By experiment, one obtains for Ti3O (P-31c, 16 atoms per cell, 298 K) a unit cell volume of 218 Å³.
Measurements on K2TiBr6 (K2PtCl6 type, Fm-3m, 36 atoms per cell, X-ray powder diffraction) yield a unit cell volume of 1110 Å³.